Calculated properties

Sc₂AlN₃ in Pmn2₁ / r²SCAN / magnetic moment 0.00 μB/formula unit
AgErTe₂ in R-3m / HISS (remark: another spin order may be lower) / net moment 3.0 μB/formula unit
PbTbF₅ in P3m1 / r²SCAN (remark: 4f moments left out) / net moment per formula unit 0.00 μB
NpSe₂Cl₂ in C2/m / r2SCAN+rVV10 / magnetic moment per formula unit 0.00 μB
Fe₂GaO₄ in Imma / r2SCAN+U / magnetic moment per formula unit 0.00 μB
PdCoGe in P6₃/mmc / LDA (remark: not the ground state) / magnetic moment 0.39 μB/formula unit
Co₄Ni₂Al₃In₃ in I4/mmm / AM05 (remark: another spin order may be lower) / total spin moment per formula unit 1.71 μB
Rb₂PtS₂ in Immm / HSE06 / total magnetic moment 0.00 μB/formula unit
Cu₄FeIn₃Te₈ in P-4 / r²SCAN / magnetic moment 0.00 μB/formula unit
MgPd₂Pb in Fm-3m / r²SCAN / magnetic moment per formula unit 0.00 μB
MnFe3B4 in Pm / r²SCAN / magnetic moment per formula unit 8.59 μB
Sr2LaRuO6 in P-1 / B3PW91 (remark: not the ground state) / net magnetic moment 3.0 μB/formula unit
Ca4Mg5Rh2O4 in I4/mmm / r2SCAN+rVV10 / magnetic moment per formula unit 0.00 μB
PtFe₃Mn₄O₁₂ in P-1 / PBE+U (remark: another spin order may be lower) / total magnetic moment 2.0 μB per formula unit
Ti₂MoN₄ in Amm2 / r²SCAN / magnetic moment 0.00 μB per formula unit
Co3PdNi in Cmcm / r²SCAN (remark: another spin order may be lower) / net magnetic moment 6.41 μB/formula unit
Mn₂O₃ in R-3 / r2SCAN+U / total magnetic moment 7.37 μB per formula unit
Y₁₁Hf₁₆N₂₈ in R-3m / r²SCAN / net moment 0.00 μB/formula unit
Zn₂Ge₃Ta₂O₁₃ in P-1 / r²SCAN / total magnetic moment 0.00 μB/formula unit
Fe₂Co₃Pd₃ in R-3m / PBEsol (remark: another spin order may be lower) / total magnetic moment 11.95 μB/formula unit
KInSe₂ in I-42d / r2SCAN+rVV10 / total magnetic moment 0.00 μB per formula unit
C14H14Cl2CuN2 in P-1 / r2SCAN+rVV10 / net magnetic moment 0.00 μB/formula unit
CaLaInO₂ in I4mm / r²SCAN / total magnetic moment per formula unit 0.00 μB
Cs2BiF5 in Cmcm / r²SCAN / magnetic moment 0.00 μB/formula unit
CaReSiO₅ in C2/c / r²SCAN / total magnetic moment 0.00 μB per formula unit
CaCu3SiGe3O12 in R-3 / r2SCAN+rVV10 (remark: another spin order may be lower) / total magnetic moment 3.0 μB per formula unit
stannite-type CuZn₂InSe₄ / r2SCAN+rVV10 / total spin moment 0.00 μB per formula unit
Y₃FeAl₅ in P-62m / PBEsol (remark: not the ground state) / total spin moment 1.26 μB/formula unit
Co₃PtAl₄ in Im-3m / r²SCAN (remark: another spin order may be lower) / net magnetic moment 1.89 μB/formula unit
EuFCl in P4/nmm / WC / magnetic moment 7.00 μB/formula unit
K₄ZnP₂ in R-3m / r²SCAN / total magnetic moment 0.00 μB per formula unit
TlI-type AgCl / r²SCAN / net magnetic moment 0.00 μB per formula unit